Calculated properties

r2SCAN run on Rh₆MgGe₄ (space group P6̄m2) finished: interband ε2 (0.5 eV) = 43, interband ε2 (0.75 eV) = 33, interband ε2 (1 eV) = 30, interband ε2 (1.25 eV) = 31, interband ε2 (1.5 eV) = 28, interband ε2 (2 eV) = 17
r2SCAN run on Pd₄ScLa₂Sb₃ (space group P4̄m2) finished: interband ε2 (0.5 eV) = 40, interband ε2 (0.75 eV) = 30, interband ε2 (1 eV) = 23, interband ε2 (1.25 eV) = 25, interband ε2 (1.5 eV) = 22, interband ε2 (2 eV) = 14
r2SCAN run on TlLu₂C (space group P6₃/mmc) finished: interband ε2 (0.5 eV) = 18, interband ε2 (0.75 eV) = 19, interband ε2 (1 eV) = 20, interband ε2 (1.25 eV) = 17, interband ε2 (1.5 eV) = 18, interband ε2 (2 eV) = 11
r2SCAN run on ordered Mg₀.₅Zn₁.₅Pd (space group C2/c) finished: interband ε2 (0.5 eV) = 99, interband ε2 (0.75 eV) = 58, interband ε2 (1 eV) = 34, interband ε2 (1.25 eV) = 26, interband ε2 (1.5 eV) = 18, interband ε2 (2 eV) = 11
r2SCAN+rVV10 run on Sr₇Sb₃N₂ (space group I4/mmm) finished: interband ε2 (0.5 eV) = 13, interband ε2 (0.75 eV) = 6.4, interband ε2 (1 eV) = 2.0, interband ε2 (1.25 eV) = 1.3, interband ε2 (1.5 eV) = 0.36, interband ε2 (2 eV) = 0.74
r2SCAN run on Ru₅Nb₃ (space group Cmmm) finished: interband ε2 (3 eV) = 34, interband ε2 (5 eV) = 15
r2SCAN run on Rh₄ScCa (space group F4̄3m) finished: interband ε2 (3 eV) = 11, interband ε2 (5 eV) = 6.2
r2SCAN run on Sn₃LaBa (space group Cmcm) finished: interband ε2 (3 eV) = 13, interband ε2 (5 eV) = 7.1
r2SCAN run on Ca2Mg6In3 (space group P-62m) finished: interband ε2 (0.5 eV) = 98, interband ε2 (0.75 eV) = 67, interband ε2 (1 eV) = 40, interband ε2 (1.25 eV) = 31, interband ε2 (1.5 eV) = 25, interband ε2 (2 eV) = 15
r2SCAN run on AuRh₂Mg₃Y₃ (space group P6̄2m) finished: interband ε2 (0.5 eV) = 85, interband ε2 (0.75 eV) = 52, interband ε2 (1 eV) = 39, interband ε2 (1.25 eV) = 39, interband ε2 (1.5 eV) = 23, interband ε2 (2 eV) = 21
r2SCAN run on YCu2Au4Al (space group R-3m) finished: interband ε2 (3 eV) = 9.9, interband ε2 (5 eV) = 5.2
r2SCAN run on TaZr₃N₂ (space group Cmcm) finished: interband ε2 (0.5 eV) = 32, interband ε2 (0.75 eV) = 28, interband ε2 (1 eV) = 23, interband ε2 (1.25 eV) = 19, interband ε2 (1.5 eV) = 17, interband ε2 (2 eV) = 14
r2SCAN run on CaMg8 (space group I4/mmm) finished: interband ε2 (3 eV) = 3.2, interband ε2 (5 eV) = 0.91
r2SCAN run on Cu₂BaGe₂ (space group P4/nmm) finished: interband ε2 (3 eV) = 10, interband ε2 (5 eV) = 7.1
r2SCAN+rVV10 run on Ca2SnP (space group Cmcm) finished: interband ε2 (3 eV) = 7.9, interband ε2 (5 eV) = 4.7
r2SCAN run on Bi₂Ag₂Pd₅ (space group C2/m) finished: interband ε2 (3 eV) = 11, interband ε2 (5 eV) = 6.3
r2SCAN run on Sc₂CaSe₃ (space group Immm) finished: interband ε2 (0.5 eV) = 5.1, interband ε2 (0.75 eV) = 18, interband ε2 (1 eV) = 6.5, interband ε2 (1.25 eV) = 3.1, interband ε2 (1.5 eV) = 2.2, interband ε2 (2 eV) = 1.4
r2SCAN run on GaSm (space group Cmcm) finished: interband ε2 (0.5 eV) = 27, interband ε2 (0.75 eV) = 27, interband ε2 (1 eV) = 24, interband ε2 (1.25 eV) = 18, interband ε2 (1.5 eV) = 17, interband ε2 (2 eV) = 14
r2SCAN run on EuAs2O6 (space group P-31m) finished: interband ε2 (0.5 eV) = 4.9, interband ε2 (0.75 eV) = 2.4, interband ε2 (1 eV) = 3.4, interband ε2 (1.25 eV) = 1.9, interband ε2 (1.5 eV) = 0.88, interband ε2 (2 eV) = 0.19
r2SCAN run on Rh₄Ni₂Hf₂C (space group I4/mmm) finished: interband ε2 (0.5 eV) = 27, interband ε2 (0.75 eV) = 27, interband ε2 (1 eV) = 27, interband ε2 (1.25 eV) = 33, interband ε2 (1.5 eV) = 28, interband ε2 (2 eV) = 31
r2SCAN run on Au₂PdMg₃ (space group P4/mmm) finished: interband ε2 (3 eV) = 4.2, interband ε2 (5 eV) = 2.6
r2SCAN run on PtTi4S8 (space group C2/m) finished: interband ε2 (0.5 eV) = 33, interband ε2 (0.75 eV) = 30, interband ε2 (1 eV) = 26, interband ε2 (1.25 eV) = 14, interband ε2 (1.5 eV) = 11, interband ε2 (2 eV) = 11
r2SCAN run on Pd₄Sc₃Y (space group P4/mmm) finished: interband ε2 (3 eV) = 4.0, interband ε2 (5 eV) = 12
r2SCAN run on In₅PdCa (space group P4/mmm) finished: interband ε2 (0.5 eV) = 70, interband ε2 (0.75 eV) = 56, interband ε2 (1 eV) = 52, interband ε2 (1.25 eV) = 40, interband ε2 (1.5 eV) = 37, interband ε2 (2 eV) = 22